RuNi4W (F-43m); DFT (r2SCAN); reflectivity for light of wavelength 450 nm: 64 %; reflectivity for light of wavelength 550 nm: 67 %; reflectivity for light of wavelength 633 nm: 67 %; reflectivity for light of wavelength 650 nm: 67 %